Simulation summary

Compound & Theory & Shortest distance across [Å] & Interface dipole [eV] \\
\hline
GeTe(100) [Fm$\bar{3}$m] covered by NiSi$_{2}$(110) [Fm$\bar{3}$m] & r2SCAN+rVV10 & 2.40 & 0.29 \\
Ta$_{2}$O$_{5}$(110) [C2/c] covered by Nb$_{3}$S$_{4}$(11$\bar{2}$0) [P6$_{3}$/m] & r2SCAN+rVV10 & 2.14 & 0.72 \\